Computed values

tetragonal TaTeF₂ [P4/mmm, no. 123] / SevenNet-l3i5 (machine-learned potential) / volume of the conventional unit cell 91.52 Å³ / number of formula units Z 1
TaRuIrRh [Pmmm] / LDA / volume of the conventional unit cell (Z = 1) 56.39 Å³
double perovskite Ba₂ScSbO₆ / SevenNet-l3i5 (machine-learned potential) / volume of the conventional unit cell (Z = 4) 575.1 Å³ / volume per atom 14.38 Å³
tetragonal YPt₃Ge [P4mm, no. 99] / r²SCAN+rVV10 / volume of the conventional unit cell 91.90 Å³ / number of atoms in the cell 5
cubic ordered Ca₀.₅Sr₀.₅Hg [Fm3̄m, no. 225] / LDA / volume of the conventional unit cell 411.0 Å³ / number of atoms in the cell 16 / volume per atom 25.69 Å³
rhombohedral Zr₂SnN [R3̄m, no. 166] / mBEEF / volume of the conventional unit cell (hexagonal axes) 206.5 Å³ / number of atoms in the cell 12 / volume per atom 17.21 Å³
FeNiCdZn [Pmm2] / MACE-MPA-0 (machine-learned potential) / volume of the conventional unit cell 58.06 Å³ / number of formula units Z 1
monoclinic CoTeCl [C2/m, no. 12] / LDA / volume of the conventional unit cell (12 atoms) 240.3 Å³
NiSi2 [Fm-3m] / SevenNet-0 (machine-learned potential) / volume of the conventional unit cell (Z = 4) 160.8 Å³
orthorhombic Pb₃(B₃O₇)(NO₃) [Pnma, no. 62] / AM05 / volume of the conventional unit cell (Z = 4) 958.1 Å³ / volume per atom 14.09 Å³
tetragonal PdNi₂Si₂ [P4/mbm, no. 127] / r2SCAN / volume of the conventional unit cell (10 atoms) 118.9 Å³
ecandrewsite (zinc metatitanate) / PBEsol / volume of the conventional unit cell (hexagonal axes) 307.4 Å³ / number of formula units Z 6 / volume per atom 10.25 Å³